Computed values

We ran PBE on trigonal cadmium telluride (space group P$\bar{3}$m1) and found that its unit-cell volume (Z = 2) is 149.8 Å³.
We ran PBE on tetragonal BClN$_{2}$Na$_{4}$ (space group P4/mmm) and found that its unit-cell volume is 215.5 Å³ and its number of atoms in the cell is 8.